DFT results

Formula	Symmetry	Case	Theory	Result
Sr2V0.25Rh0.75O4	I4/mmm	random alloy	r2SCAN+U	mean nearest neighbour distances (V–O) 1.89 Å; mean nearest neighbour distances (Rh–O) 2.00 Å
CaV0.375Zr0.625O3	Pnma	random alloy	r2SCAN+U	mean nearest neighbour distances (V–O) 1.97 Å; mean nearest neighbour distances (Zr–O) 2.09 Å